| Formula | Space group | Case | Functional | Remark | Result |
|---|---|---|---|---|---|
| Ta6AlSn | Pm-3 | - | r²SCAN | - | density of electronic states g(E) within roughly 0.2 eV on either side of the Fermi level 1.255 states/eV per atom |
| wurtzite-derived Zn3WN4 | - | N vacancy (VN), Wyckoff 2a, (x, y, z) = (0, 0.14, 0.62), μi fixed by the compound's decomposition products | r2SCAN with HSE06 band edges | further charges may be stable | formation energy (charge +3, Fermi level at VBM) -0.22 eV; formation energy (charge +2, Fermi level at VBM) -0.31 eV; formation energy (charge +1, Fermi level at VBM) 0.27 eV; formation energy (charge 0, Fermi level at VBM) 2.65 eV; formation energy (charge -1, Fermi level at VBM) 5.39 eV; formation energy (charge -2, Fermi level at VBM) 8.66 eV |
| double perovskite Ca2FeOsO6 | P21/c | - | r2SCAN+U | - | n-type DOS effective mass 1.9 mₑ; effective DOS Nc (T = 300 K) 6.5e+19 per cm³; CB1–CB2 separation within the CBM spin channel 0.02 eV; opposite-spin CB edge relative to the overall CB minimum 0.33 eV; hole eff. mass 3.0 mₑ; DOS effective mass m*_DOS (holes) 5.4 mₑ |
| AuGe | No. 194 | - | r²SCAN | - | ε2^inter(0.5 eV) 18; ε2^inter(0.75 eV) 28; ε2^inter(1 eV) 38; ε2^inter(1.25 eV) 46; ε2^inter(1.5 eV) 49; ε2^inter(2 eV) 27 |